At the r²SCAN level, InFeLa$_3$S$_7$ [P6$_3$, No. 173] (at 300 K) shows a frequency below which heat is carried in 100 nm grains (50%) of 35 cm-1 and a frequency below which heat is carried in 100 nm grains (90%) of 118 cm-1.
At the r2SCAN+rVV10 shifted to the HSE06 gap level, BiLa$_2$Cs$_3$Se$_6$ [C2/m, No. 12] shows a refractive index at 589 nm (perpendicular to the ab plane) of 2.50, a refractive index at 589 nm (along b) of 2.68 and a refractive index at 589 nm (along a) of 2.69.
According to r2SCAN with spin–orbit coupling, CB electrons in ordered Hg$_{0.5}$Zn$_{0.5}$S [Pmn2$_1$, No. 31] has a highest power factor over relaxation time (300 K) of 1.3 ×10¹⁰ W/(m K² s), a highest power factor over relaxation time (600 K) of 3.6 ×10¹⁰ W/(m K² s) and a highest power factor over relaxation time (900 K) of 6.6 ×10¹⁰ W/(m K² s).
At the r2SCAN+rVV10 level, PuAgH$_2$Br$_8$ [P$\bar{1}$, No. 2] shows a volume of 28.0 Å³ per atom.
According to r2SCAN+U+rVV10, Ni2MnBr6 [C2/m] has a mean electron effective mass of 5.00 electron masses.
At the r2SCAN+rVV10 with HSE06 band edges level, a vacant Ge site in Cd$_2$GeSiAs$_4$ [I$\bar{4}$, No. 82] (remark: further charges may be stable) shows a zero phonon line (hole capture at charge -3) of 0.80 eV, a relaxation energy (hole capture at charge -3) of 0.11 eV, a mean phonon energy (hole capture at charge -3) of 16 meV, a lower bound on the Huang Rhys factor (hole capture at charge -3) of 6.5, a classical barrier to nonradiative capture (hole capture at charge -3) of 1.13 eV and an emission peak if radiative (hole capture at charge -3) of 0.69 eV.
At the PBEsol+DMFT level, FeCuGa2 [P4/mmm] (+2.4% uniaxial strain along [001]) shows a largest lasting moment of a d shell in the paramagnet of 1.130 μB, a largest instantaneous moment of a d shell of 1.946 μB and a mass enhancement of the quasiparticles of 2.924.
According to r2SCAN+U, Y2NiPdO6 [P21/c] (at 300 K) has a frequency below which heat is carried (50%) of 67 cm-1 and a frequency below which heat is carried (90%) of 206 cm-1.